Simulation summary

crystal; symmetry; method; result
uranium nitride; R-3m; r²SCAN+rVV10; "volume of the conventional unit cell (hexagonal axes) 87.78 Å³; number of formula units Z 3"
D019 Co3Pt; P63/mmc; r2SCAN meta-GGA; unit-cell volume (8 atoms) 95.92 Å³
PbBi2SnO6; R3; B1WC; volume of the unit cell (hexagonal axes, 30 atoms) 460.3 Å³
PtNiGe2; P2_1/c; GGA-PBEsol; unit cell volume (Z = 4) 234.2 Å³